DFT results

At the r2SCAN+rVV10 level, the rubidium titanium arsenide Rb₂TiAs₂ (Ibam) shows a low-frequency dielectric constant of 14.8. According to r2SCAN and r2SCAN+rVV10, RhTe₆I₃ (R3̄c) has a low-frequency dielectric constant of 23.6. According to r2SCAN and r2SCAN+rVV10, C8H6CdClN3O3S (P21) has a low-frequency dielectric constant of 4.5. According to PBEsol, intermetallic LiYPtPb (F4̄3m) (cell parameters taken from LiYPtSn) (remark: doubtful) has a low-frequency dielectric constant of 28.6. According to r2SCAN, samarium borate (SmBO₃) (P1̄) has a low-frequency dielectric constant of 11.6. When SmBO3 (phase not stated) is measured, the static permittivity is 9.3 (ceramic, microwave frequency). According to PBE0, eskolaite (chromium(III) oxide) has a low-frequency dielectric constant of 10.2. When Cr2O3 (R-3c) is measured, the static permittivity is 11.8. According to r2SCAN, Ba₅B₃O₉CN (C222₁) has a low-frequency dielectric constant of 11.7. According to r2SCAN, AgTaP₂O₈ (C2/m) has a low-frequency dielectric constant of 8.6.